Computed values

| compound | space group | theory | result |
|---|---|---|---|
| Ba2MnTe3 | No. 62 | r²SCAN | magnetic transition temperature (MFA) 110 K; paramagnetic Curie temperature θp -138 K; total magnon bandwidth W_mag 12 meV |
| InCrCl4 | C2/c | r2SCAN+U+rVV10 | magnetic transition temperature (MFA) 39 K; paramagnetic Curie temperature θp 39 K; total magnon bandwidth W_mag 14 meV |
| Zr4V4Ni3Ru | No. 38 | r²SCAN | magnetic transition temperature (MFA) 320 K |
| Ba3Tc2O9 | No. 166 | r²SCAN | magnetic transition temperature (MFA) 399 K; paramagnetic Curie temperature θp 399 K; total magnon bandwidth W_mag 429 meV |
| ZrTi2Te4 | C2/m | r²SCAN | magnetic transition temperature (MFA) 225 K; paramagnetic Curie temperature θp 225 K; total magnon bandwidth W_mag 226 meV |
| Sr6MnO8 | No. 225 | r2SCAN+U | magnetic transition temperature (MFA) 1.1 K; paramagnetic Curie temperature θp -3.2 K; total magnon bandwidth W_mag 0.36 meV; maximum spin-wave velocity 0.27 km s⁻¹ |
| Ba2BiPtO6 | No. 225 | r²SCAN | magnetic transition temperature (MFA) 90 K; paramagnetic Curie temperature θp 90 K; total magnon bandwidth W_mag 111 meV |